First-principles data

Crystal & Symmetry & Functional & Volume of the unit cell [Å³] & Number of formula units Z \\
\hline
Ba1 Bi1 K1 & P63/mmc & r2SCAN+rVV10 & 239.9 & 2 \\